We ran r²SCAN on Al3IrPd2Y3 in P-62m and found that its field gradient Vzz (Al) is -2.13 ×10²¹ V/m², its field gradient's asymmetry (Al) is 0.95, its quadrupole coupling size (Al) is 7.55 MHz and its highest NQR line (Al) is 2.02 MHz. When the (010) C2LaNaO6 surface in Pmc21 is calculated with band alignment in G0W0 (on r2SCAN's bands) (remark: a learned potential puts a cut that couldn't be used 0.09 J/m² lower), the surface ionisation energy by G0W0 at the most stable face is 7.96 eV and the surface electron affinity by G0W0 at the most stable face is -0.90 eV. When CoGeZn in P42/mmc is calculated with r²SCAN, the electrons per atom (filled shells, Ge 4p) is 3.3 and the band centre from the Fermi level (filled shells, Ge 4p) is -4.11 eV. We ran GGA-PBEsol on Z-phase CrNTa (biaxially strained by -1.5% in the (001) plane) and found that its lowest optical phonon at the zone centre (negative if imaginary) is 110.5 cm⁻¹.